tetragonal Co₄Ga₃Zn in No. 123 by PET-OMat-S (machine-learned potential) → conventional cell volume (Z = 1) 95.46 Å³
tetragonal Hf₅Te₄ in No. 87 by PBEsol → conventional cell volume (Z = 2) 419.2 Å³, volume per atom 23.29 Å³